{"compound": "rhombohedral Li3CaVN3 (lithium calcium vanadium nitride)", "space_group": "R-3", "method": "r²SCAN", "EFG tensor eigenvalue Vzz for Li [×10²¹ V/m²]": -0.162, "asymmetry parameter η of the Li EFG tensor": 0.39, "magnitude of the Li quadrupole coupling constant [MHz]": 0.156, "frequency of the uppermost Li NQR line [MHz]": 0.080, "EFG tensor eigenvalue Vzz for Ca [×10²¹ V/m²]": -1.45, "asymmetry parameter η of the Ca EFG tensor": 0.00}
{"compound": "tetragonal Sr2Pb2EuCu3O8", "space_group": "P4/mmm", "method": "r²SCAN+U", "EFG tensor eigenvalue Vzz for Sr [×10²¹ V/m²]": -1.58, "asymmetry parameter η of the Sr EFG tensor": 0.00, "magnitude of the Sr quadrupole coupling constant [MHz]": 11.6, "frequency of the uppermost Sr NQR line [MHz]": 1.94, "EFG tensor eigenvalue Vzz for Pb [×10²¹ V/m²]": -63.3, "asymmetry parameter η of the Pb EFG tensor": 0.00}
{"compound": "monoclinic KSn(CO3)(PO4)", "space_group": "P21", "method": "r²SCAN", "EFG tensor eigenvalue Vzz for C [×10²¹ V/m²]": 2.71, "asymmetry parameter η of the C EFG tensor": 0.68, "EFG tensor eigenvalue Vzz for P [×10²¹ V/m²]": -0.73, "asymmetry parameter η of the P EFG tensor": 0.43}
{"compound": "tetragonal HfTiMnIn intermetallic", "space_group": "P4mm", "method": "r²SCAN", "EFG tensor eigenvalue Vzz for Hf [×10²¹ V/m²]": 1.50, "asymmetry parameter η of the Hf EFG tensor": 0.00, "magnitude of the Hf quadrupole coupling constant [MHz]": 122, "frequency of the uppermost Hf NQR line [MHz]": 26.2, "EFG tensor eigenvalue Vzz for Ti [×10²¹ V/m²]": 2.07, "asymmetry parameter η of the Ti EFG tensor": 0.00}
{"compound": "orthorhombic Sr2CaAlGe2 (strontium calcium aluminum germanide)", "space_group": "Ibam", "method": "r²SCAN", "EFG tensor eigenvalue Vzz for Sr [×10²¹ V/m²]": -5.81, "asymmetry parameter η of the Sr EFG tensor": 0.20, "magnitude of the Sr quadrupole coupling constant [MHz]": 42.9, "frequency of the uppermost Sr NQR line [MHz]": 7.12, "EFG tensor eigenvalue Vzz for Ca [×10²¹ V/m²]": 1.94, "asymmetry parameter η of the Ca EFG tensor": 0.71}
{"compound": "ScFeGa2", "space_group": "Pnma", "method": "r²SCAN", "EFG tensor eigenvalue Vzz for Sc [×10²¹ V/m²]": 1.38, "asymmetry parameter η of the Sc EFG tensor": 0.92, "magnitude of the Sc quadrupole coupling constant [MHz]": 7.34, "frequency of the uppermost Sc NQR line [MHz]": 1.43, "EFG tensor eigenvalue Vzz for Fe [×10²¹ V/m²]": 1.33, "asymmetry parameter η of the Fe EFG tensor": 0.11}
{"compound": "tetragonal La2AgZn2 intermetallic", "space_group": "P4/mbm", "method": "r²SCAN", "EFG tensor eigenvalue Vzz for Zn [×10²¹ V/m²]": -0.71, "asymmetry parameter η of the Zn EFG tensor": 0.33, "magnitude of the Zn quadrupole coupling constant [MHz]": 2.10, "frequency of the uppermost Zn NQR line [MHz]": 0.617}
{"compound": "monoclinic Tl5BiS4 (thallium bismuth sulfide)", "space_group": "C2/m", "method": "r²SCAN+rVV10", "EFG tensor eigenvalue Vzz for Bi [×10²¹ V/m²]": 2.05, "asymmetry parameter η of the Bi EFG tensor": 0.12, "magnitude of the Bi quadrupole coupling constant [MHz]": 20.9, "frequency of the uppermost Bi NQR line [MHz]": 3.48}
{"compound": "triclinic ScPd7Au4 intermetallic", "space_group": "P-1", "method": "r²SCAN", "EFG tensor eigenvalue Vzz for Sc [×10²¹ V/m²]": 0.94, "asymmetry parameter η of the Sc EFG tensor": 0.55, "magnitude of the Sc quadrupole coupling constant [MHz]": 4.98, "frequency of the uppermost Sc NQR line [MHz]": 1.03}
{"compound": "orthorhombic CaAg6Au6 intermetallic", "space_group": "Immm", "method": "r²SCAN", "EFG tensor eigenvalue Vzz for Ca [×10²¹ V/m²]": 0.47, "asymmetry parameter η of the Ca EFG tensor": 0.64, "magnitude of the Ca quadrupole coupling constant [MHz]": 0.467, "frequency of the uppermost Ca NQR line [MHz]": 0.096}
{"compound": "monoclinic Bi3CrSe6 (bismuth chromium selenide)", "space_group": "P21/m", "method": "r²SCAN+rVV10", "EFG tensor eigenvalue Vzz for Cr [×10²¹ V/m²]": -1.72, "asymmetry parameter η of the Cr EFG tensor": 0.39, "magnitude of the Cr quadrupole coupling constant [MHz]": 6.25, "frequency of the uppermost Cr NQR line [MHz]": 3.20}
{"compound": "monoclinic Ti4PdBi intermetallic", "space_group": "C2/m", "method": "r²SCAN", "EFG tensor eigenvalue Vzz for Pd [×10²¹ V/m²]": -10.7, "asymmetry parameter η of the Pd EFG tensor": 0.16, "magnitude of the Pd quadrupole coupling constant [MHz]": 170, "frequency of the uppermost Pd NQR line [MHz]": 50.9, "EFG tensor eigenvalue Vzz for Bi [×10²¹ V/m²]": -3.05, "asymmetry parameter η of the Bi EFG tensor": 0.59}
{"compound": "triclinic TlIn2AlF6 (thallium indium aluminum fluoride)", "space_group": "P-1", "method": "r²SCAN", "EFG tensor eigenvalue Vzz for Al [×10²¹ V/m²]": -1.17, "asymmetry parameter η of the Al EFG tensor": 0.71, "magnitude of the Al quadrupole coupling constant [MHz]": 4.14, "frequency of the uppermost Al NQR line [MHz]": 1.15}
{"compound": "Mg2Ir3Si", "space_group": "R-3m", "method": "r²SCAN", "EFG tensor eigenvalue Vzz for Mg [×10²¹ V/m²]": -1.01, "asymmetry parameter η of the Mg EFG tensor": 0.00, "magnitude of the Mg quadrupole coupling constant [MHz]": 4.86, "frequency of the uppermost Mg NQR line [MHz]": 1.46, "EFG tensor eigenvalue Vzz for Si [×10²¹ V/m²]": -4.20, "asymmetry parameter η of the Si EFG tensor": 0.00}
{"compound": "RbNF6", "space_group": "R-3", "method": "r²SCAN", "EFG tensor eigenvalue Vzz for Rb [×10²¹ V/m²]": -2.96, "asymmetry parameter η of the Rb EFG tensor": 0.00, "magnitude of the Rb quadrupole coupling constant [MHz]": 9.57, "frequency of the uppermost Rb NQR line [MHz]": 4.78, "EFG tensor eigenvalue Vzz for N [×10²¹ V/m²]": 0.00, "EFG tensor eigenvalue Vzz for F [×10²¹ V/m²]": 38.4}
{"compound": "orthorhombic K2BaOsO5 (potassium barium osmium oxide)", "space_group": "Immm", "method": "r²SCAN", "EFG tensor eigenvalue Vzz for K [×10²¹ V/m²]": -2.92, "asymmetry parameter η of the K EFG tensor": 0.26, "magnitude of the K quadrupole coupling constant [MHz]": 4.25, "frequency of the uppermost K NQR line [MHz]": 2.15, "EFG tensor eigenvalue Vzz for Ba [×10²¹ V/m²]": 14.1, "asymmetry parameter η of the Ba EFG tensor": 0.12}
{"compound": "tetragonal CaYAuIn intermetallic", "space_group": "P4mm", "method": "r²SCAN", "EFG tensor eigenvalue Vzz for Ca [×10²¹ V/m²]": -0.36, "asymmetry parameter η of the Ca EFG tensor": 0.00, "magnitude of the Ca quadrupole coupling constant [MHz]": 0.356, "frequency of the uppermost Ca NQR line [MHz]": 0.076, "EFG tensor eigenvalue Vzz for Y [×10²¹ V/m²]": 1.20, "asymmetry parameter η of the Y EFG tensor": 0.00}
{"compound": "tetragonal YIr2GaSi (yttrium iridium gallium silicide)", "space_group": "P4/nmm", "method": "r²SCAN", "EFG tensor eigenvalue Vzz for Y [×10²¹ V/m²]": 4.56, "asymmetry parameter η of the Y EFG tensor": 0.00, "EFG tensor eigenvalue Vzz for Ga [×10²¹ V/m²]": -3.28, "asymmetry parameter η of the Ga EFG tensor": 0.00, "magnitude of the Ga quadrupole coupling constant [MHz]": 13.6, "frequency of the uppermost Ga NQR line [MHz]": 6.78}
{"compound": "tetragonal SrScIn2 intermetallic", "space_group": "P4/mmm", "method": "r²SCAN", "EFG tensor eigenvalue Vzz for Sc [×10²¹ V/m²]": -1.05, "asymmetry parameter η of the Sc EFG tensor": 0.00, "magnitude of the Sc quadrupole coupling constant [MHz]": 5.57, "frequency of the uppermost Sc NQR line [MHz]": 1.19, "EFG tensor eigenvalue Vzz for Sr [×10²¹ V/m²]": -1.47, "asymmetry parameter η of the Sr EFG tensor": 0.00}
{"compound": "monoclinic C12H8Ag2FeN8", "space_group": "C2/c", "method": "r²SCAN+rVV10", "EFG tensor eigenvalue Vzz for Fe [×10²¹ V/m²]": 3.68, "asymmetry parameter η of the Fe EFG tensor": 0.96}
{"compound": "tetragonal YCoSiN", "space_group": "P4/nmm", "method": "r²SCAN", "EFG tensor eigenvalue Vzz for Y [×10²¹ V/m²]": -7.89, "asymmetry parameter η of the Y EFG tensor": 0.00, "EFG tensor eigenvalue Vzz for Co [×10²¹ V/m²]": 0.83, "asymmetry parameter η of the Co EFG tensor": 0.00, "magnitude of the Co quadrupole coupling constant [MHz]": 8.41, "frequency of the uppermost Co NQR line [MHz]": 1.80}
{"compound": "rhombohedral Cs4AgSb2Cl12", "space_group": "R-3m", "method": "r²SCAN+rVV10", "EFG tensor eigenvalue Vzz for Ag [×10²¹ V/m²]": -0.25, "asymmetry parameter η of the Ag EFG tensor": 0.00, "EFG tensor eigenvalue Vzz for Sb [×10²¹ V/m²]": -3.23, "asymmetry parameter η of the Sb EFG tensor": 0.00, "magnitude of the Sb quadrupole coupling constant [MHz]": 42.4, "frequency of the uppermost Sb NQR line [MHz]": 12.7}
{"compound": "tetragonal LaCo2Al2B (lanthanum cobalt aluminum boride)", "space_group": "P4/mmm", "method": "r²SCAN", "EFG tensor eigenvalue Vzz for La [×10²¹ V/m²]": -8.58, "asymmetry parameter η of the La EFG tensor": 0.00, "magnitude of the La quadrupole coupling constant [MHz]": 42.7, "frequency of the uppermost La NQR line [MHz]": 9.16, "EFG tensor eigenvalue Vzz for Co [×10²¹ V/m²]": -3.05, "asymmetry parameter η of the Co EFG tensor": 0.37}
{"compound": "rhombohedral KCd(NO2)3", "space_group": "R3", "method": "r²SCAN", "EFG tensor eigenvalue Vzz for N [×10²¹ V/m²]": -11.0, "asymmetry parameter η of the N EFG tensor": 0.32, "magnitude of the N quadrupole coupling constant [MHz]": 5.42, "frequency of the uppermost N NQR line [MHz]": 4.49}
{"compound": "C24H22Cl2N4O6", "space_group": "P-1", "method": "r²SCAN+rVV10", "EFG tensor eigenvalue Vzz for Cl [×10²¹ V/m²]": 34.9, "asymmetry parameter η of the Cl EFG tensor": 0.12, "magnitude of the Cl quadrupole coupling constant [MHz]": 68.9, "frequency of the uppermost Cl NQR line [MHz]": 34.6}
{"compound": "tetragonal CuScOSe", "space_group": "P4/nmm", "method": "r²SCAN", "EFG tensor eigenvalue Vzz for Cu [×10²¹ V/m²]": -0.75, "asymmetry parameter η of the Cu EFG tensor": 0.00, "magnitude of the Cu quadrupole coupling constant [MHz]": 3.97, "frequency of the uppermost Cu NQR line [MHz]": 1.98, "EFG tensor eigenvalue Vzz for Sc [×10²¹ V/m²]": 4.35, "asymmetry parameter η of the Sc EFG tensor": 0.00}
{"compound": "cubic Ca6In2NF", "space_group": "Fm-3m", "method": "r²SCAN", "EFG tensor eigenvalue Vzz for Ca [×10²¹ V/m²]": -2.32, "asymmetry parameter η of the Ca EFG tensor": 0.00, "magnitude of the Ca quadrupole coupling constant [MHz]": 2.29, "frequency of the uppermost Ca NQR line [MHz]": 0.491, "EFG tensor eigenvalue Vzz for In [×10²¹ V/m²]": 0.00, "EFG tensor eigenvalue Vzz for N [×10²¹ V/m²]": 0.00}
{"compound": "AgAu4Al", "space_group": "Cmmm", "method": "r²SCAN", "EFG tensor eigenvalue Vzz for Ag [×10²¹ V/m²]": -1.56, "asymmetry parameter η of the Ag EFG tensor": 0.00, "EFG tensor eigenvalue Vzz for Al [×10²¹ V/m²]": 0.80, "asymmetry parameter η of the Al EFG tensor": 0.09, "magnitude of the Al quadrupole coupling constant [MHz]": 2.84, "frequency of the uppermost Al NQR line [MHz]": 0.850}
{"compound": "rhombohedral Ti3V3Au2 intermetallic", "space_group": "R32", "method": "r²SCAN", "EFG tensor eigenvalue Vzz for Ti [×10²¹ V/m²]": 2.39, "asymmetry parameter η of the Ti EFG tensor": 0.24, "magnitude of the Ti quadrupole coupling constant [MHz]": 14.3, "frequency of the uppermost Ti NQR line [MHz]": 3.04, "EFG tensor eigenvalue Vzz for V [×10²¹ V/m²]": 3.63, "asymmetry parameter η of the V EFG tensor": 0.09}
{"compound": "Ca3Rh", "space_group": "Pnma", "method": "r²SCAN", "EFG tensor eigenvalue Vzz for Rh [×10²¹ V/m²]": 3.95, "asymmetry parameter η of the Rh EFG tensor": 0.21}
{"compound": "orthorhombic SrAu6InSb2 (strontium gold indium antimonide)", "space_group": "Cmcm", "method": "r²SCAN", "EFG tensor eigenvalue Vzz for Sr [×10²¹ V/m²]": 2.75, "asymmetry parameter η of the Sr EFG tensor": 0.45, "magnitude of the Sr quadrupole coupling constant [MHz]": 20.3, "frequency of the uppermost Sr NQR line [MHz]": 3.33, "EFG tensor eigenvalue Vzz for In [×10²¹ V/m²]": 20.4, "asymmetry parameter η of the In EFG tensor": 0.57}
{"compound": "monoclinic CaPdAl11 intermetallic", "space_group": "C2/m", "method": "r²SCAN", "EFG tensor eigenvalue Vzz for Ca [×10²¹ V/m²]": -0.60, "asymmetry parameter η of the Ca EFG tensor": 0.90, "magnitude of the Ca quadrupole coupling constant [MHz]": 0.592, "frequency of the uppermost Ca NQR line [MHz]": 0.116}